Crystal  Space group  System  Theory  Remark  net magnetization [μ_B/atom]
monoclinic CsAs$_{3}$O$_{8}$  C2/c  -  hybrid DFT (HSE06)  -  0.00
tetragonal ordered In$_{0.375}$Ga$_{0.125}$Al$_{0.5}$As  P$\bar{4}$  -  DFT (r2SCAN)  -  0.00
cubic Zr$_{2}$MnRu  Fm$\bar{3}$m  -  DFT (r2SCAN)  -  0.56
YTi2N3  P-3m1  -  DFT (r2SCAN)  -  0.00
monoclinic BaOs$_{2}$O$_{8}$  C2/m  -  r2SCAN+rVV10  -  0.00
tetragonal CaRhH$_{2}$  P4/mmm  -  DFT (r2SCAN)  -  0.00
monoclinic CuNiP$_{2}$O$_{7}$  C2  -  r2SCAN+U  -  0.00
orthorhombic YTe$_{2}$  Immm  -  r2SCAN+rVV10  -  0.00
monoclinic KFe$_{2}$Mo$_{2}$O$_{10}$H$_{3}$  C2/m  -  r2SCAN+U  -  0.00
B19 VPt  Pmma  -  DFT (r2SCAN)  -  0.00
rhombohedral YbAmO$_{4}$  R$\bar{3}$m  -  DFT (r2SCAN)  -  0.50
hexagonal Re$_{2}$N  P6$_{3}$/mmc  -  DFT (LDA)  -  0.00
triclinic Ba$_{6}$Co$_{5}$O$_{15}$  P1  -  r2SCAN+U  -  0.12
cubic Fe$_{3}$CuN  Pm$\bar{3}$m  -  DFT (r2SCAN)  -  1.60
tetragonal Pt$_{2}$NiGa  I4/mmm  -  DFT (r2SCAN)  the magnetic order is undecided  0.00
monoclinic TiWO$_{4}$  P2$_{1}$  -  DFT (r2SCAN)  -  0.00
orthorhombic K$_{2}$Cd$_{2}$Ge$_{2}$O$_{7}$  C222$_{1}$  -  PBE0  -  0.00
triclinic Zn$_{8}$Ti$_{7}$GeN$_{16}$  P1  -  r2SCANh  -  0.00
LiRhF6  R-3  -  DFT (r2SCAN)  -  0.00
Co5MnAu6O12  C2/m  -  r2SCAN+U  -  0.00
cubic Fe$_{4}$Co$_{8}$Al$_{3}$P  Pm$\bar{3}$m  -  DFT (r2SCAN)  -  1.38
monoclinic Sr$_{2}$LaUO$_{6}$  P2$_{1}$/c  -  r2SCAN+U  -  0.10
BErH6  #139  -  r2SCAN+rVV10  4f moments left out  0.00
trigonal Cr$_{2}$Se$_{3}$  P$\bar{3}$1c  -  DFT (r2SCAN)  -  1.20
triclinic SrCaNi(PO$_{4}$)$_{2}$  P$\bar{1}$  -  r2SCAN+U  -  0.00
orthorhombic K$_{2}$VBr$_{3}$F  Immm  cell parameters taken from K$_{2}$VCl$_{3}$F  r2SCAN+D3(BJ)-ATM  -  0.43
tetragonal CoCuAuNi$_{2}$  P4mm  -  TM  -  0.51
monoclinic PbGa$_{2}$Al$_{2}$O$_{7}$  C2/c  -  DFT (r2SCAN)  -  0.00
imiterite (Ag$_{2}$HgS$_{2}$)  P2$_{1}$/c  -  r2SCAN+rVV10  -  0.00
tetragonal ScZr$_{3}$In$_{4}$  P4/mmm  -  DFT (r2SCAN)  -  0.07
monoclinic Hf$_{2}$SnO$_{5}$  C2/c  -  hybrid DFT (HSE06)  -  0.00
tetragonal ZnFe$_{2}$F$_{6}$  P4$_{2}$/mnm  -  r2SCAN+U  -  0.00